| Compound | Symmetry | Theory | Theoretical least direct gap by G0W0 with spin-orbit coupling [eV] | Theoretical excess of the least direct gap over the band gap by G0W0 with spin-orbit coupling [eV] |
|---|---|---|---|---|
| NaTaSe2 | P-6m2 | G0W0 from r2SCAN (with r2SCAN's spin-orbit coupling added) | 1.45 | 0.67 |
| BaMg₂Se₃ | Immm | G0W0 from r2SCAN (with r2SCAN's spin-orbit coupling added) | 3.55 | 0.35 |
| Zn2SiSe4 | I-4 | G0W0 from r2SCAN (with r2SCAN's spin-orbit coupling added) | 3.15 | 0.00 |
| Ca₂YNbO₆ | P2₁/c | G0W0 from r2SCAN (with r2SCAN's spin-orbit coupling added) | 5.65 | 0.07 |
| scheelite-type barium molybdate | - | G0W0 from r2SCAN (with r2SCAN's spin-orbit coupling added) | 6.60 | 0.00 |
| ordered Mg₀.₄Cd₀.₂Zn₀.₄Se | Imm2 | G0W0 from r2SCAN (with r2SCAN's spin-orbit coupling added) | 2.83 | 0.00 |
| AgZn₂InTe₄ | I-4 | G0W0 from r2SCAN (with r2SCAN's spin-orbit coupling added) | 1.22 | 0.00 |